Simulation summary

Li2B10H10 (P6422, hexagonal), electrons
functional: r2SCAN with spin–orbit coupling
Seebeck coefficient at 600 K (doping 1e+18 per cm³): -709 μV/K
Seebeck coefficient at 600 K (doping 1e+19 per cm³): -511 μV/K
Seebeck coefficient at 600 K (doping 1e+20 per cm³): -313 μV/K
Seebeck coefficient at 600 K (doping 1e+21 per cm³): -118 μV/K

InLaPO (R-3m, rhombohedral), electrons
functional: r2SCAN with spin–orbit coupling
Seebeck coefficient at 600 K (doping 1e+18 per cm³): -718 μV/K
Seebeck coefficient at 600 K (doping 1e+19 per cm³): -520 μV/K
Seebeck coefficient at 600 K (doping 1e+20 per cm³): -322 μV/K
Seebeck coefficient at 600 K (doping 1e+21 per cm³): -140 μV/K

rock-salt NdN, electrons
functional: r2SCAN with spin–orbit coupling
remark: The undoped crystal's own electrons and holes change the coefficient by 10 μV/K or more up to 10¹⁸ per cm³ at 300 K, up to 10¹⁹ at 600 K and up to 10²⁰ at 900 K, and the second set's often at heavier doping and lower temperature too. Those values hang on the gap, and on giving electrons and holes the same relaxation time. r2SCAN usually makes a gap too narrow. In the DFT code and without spin-orbit coupling, HSE06 gives these bands a gap of 0.58 eV
Seebeck coefficient at 600 K (doping 1e+18 per cm³): -62 μV/K
Seebeck coefficient at 600 K (doping 1e+19 per cm³): -102 μV/K
Seebeck coefficient at 600 K (doping 1e+20 per cm³): -111 μV/K

WSiO5 (C2/c, monoclinic), electrons
functional: r2SCAN with spin–orbit coupling
Seebeck coefficient at 600 K (doping 1e+18 per cm³): -729 μV/K
Seebeck coefficient at 600 K (doping 1e+19 per cm³): -531 μV/K
Seebeck coefficient at 600 K (doping 1e+20 per cm³): -334 μV/K
Seebeck coefficient at 600 K (doping 1e+21 per cm³): -148 μV/K

MnKO4 (Pnma, orthorhombic), electrons
functional: r2SCAN with spin–orbit coupling
remark: The electrons are so heavy that they may hop rather than move in bands, which the calculation assumes
Seebeck coefficient at 600 K (doping 1e+18 per cm³): -832 μV/K
Seebeck coefficient at 600 K (doping 1e+19 per cm³): -634 μV/K
Seebeck coefficient at 600 K (doping 1e+20 per cm³): -435 μV/K
Seebeck coefficient at 600 K (doping 1e+21 per cm³): -237 μV/K

RbLi2N3H6 (Cmcm, orthorhombic), electrons
functional: r2SCAN with spin–orbit coupling
Seebeck coefficient at 600 K (doping 1e+18 per cm³): -492 μV/K
Seebeck coefficient at 600 K (doping 1e+19 per cm³): -296 μV/K
Seebeck coefficient at 600 K (doping 1e+20 per cm³): -123 μV/K

AuInO2 (R-3m), electrons
functional: r2SCAN with spin–orbit coupling
remark: The undoped crystal's own electrons and holes change the coefficient by 10 μV/K or more up to 10¹⁸ per cm³ at 300 K, up to 10¹⁹ at 600 K and up to 10²⁰ at 900 K, and the second set's often at heavier doping and lower temperature too. Those values, of which some even have their sign reversed, hang on the gap, and on giving electrons and holes the same relaxation time. r2SCAN usually makes a gap too narrow. HSE06 gives these bands a gap of 0.95 eV
Seebeck coefficient at 600 K (doping 1e+18 per cm³): 12 μV/K
Seebeck coefficient at 600 K (doping 1e+19 per cm³): -63 μV/K
Seebeck coefficient at 600 K (doping 1e+20 per cm³): -111 μV/K

TiBa2OF6 (Cc, monoclinic), electrons
functional: r2SCAN with spin–orbit coupling
remark: The electrons are so heavy that they may hop rather than move in bands, which the calculation assumes
Seebeck coefficient at 600 K (doping 1e+18 per cm³): -970 μV/K
Seebeck coefficient at 600 K (doping 1e+19 per cm³): -772 μV/K
Seebeck coefficient at 600 K (doping 1e+20 per cm³): -573 μV/K
Seebeck coefficient at 600 K (doping 1e+21 per cm³): -378 μV/K